Simulation summary

[r2SCAN+rVV10] Fm-3m Au(100) on R-3m NaTlO2(10-14): shortest distance across the interface = 2.33 angstrom, dipole potential step across the interface = 1.02 eV